Calculations on Co4 Ga3 Hf2 (space group C2/m) with DFT-r2SCAN yield a volume of the unit cell (18 atoms) of 250.9 Å³.

With DFT-PBEsol, we obtain for In1 P1 a cell volume (Z = 4) of 203.2 Å³.